According to r²SCAN, bcc iron(110) (space group Im-3m) (slab: large) has a COOH adsorption energy using the regularized-restored SCAN (r²SCAN) functional of -1.93 eV, a HCOO adsorption energy using the regularized-restored SCAN (r²SCAN) functional of -2.25 eV and a r2SCAN adsorption energy difference (COOH minus HCOO) of 0.316 eV. At the r²SCAN level, the (20-1) surface of NiFe2Se4 (space group C2/m) shows a COOH adsorption energy using the regularized-restored SCAN (r²SCAN) functional of -0.20 eV, a HCOO adsorption energy using the regularized-restored SCAN (r²SCAN) functional of -0.34 eV and a r2SCAN adsorption energy difference (COOH minus HCOO) of 0.138 eV.